| compound | space group | theory | p type limit above valence band [eV] | n type limit below conduction band [eV] |
|---|---|---|---|---|
| monoclinic BaMg₃TiN₄ | Cm | r2SCAN with HSE06 band edges | 1.29 | 0.77 |